DFT results

At the r2SCAN+rVV10 with HSE06 band edges level, orthorhombic ZrPtGe(001)/wurtz-stannite Cu2CdSiSe4(010) (remark: this method failed a lab check: a barrier's change between two metals on one substrate) shows an electron barrier of 0.57 eV and a hole barrier of 1.00 eV.

At the r2SCAN+rVV10 with HSE06 band edges level, P-3m1 PtTe2(0001) on Fm-3m GeTe(111) (remark: this method failed a lab check: a barrier's change between two metals on one substrate) shows an electron barrier of 0.327 eV and a hole barrier of -0.0452 eV.

According to r2SCAN+rVV10 with HSE06 band edges, Ni(111) on top of Al-terminated LiAlO2(101) has an electron barrier of 3.27 eV.

According to r2SCAN+rVV10 with HSE06 band edges, Ru(0001) on MgTiO3(0001) (ilmenite structure) has an electron barrier of 1.18 eV.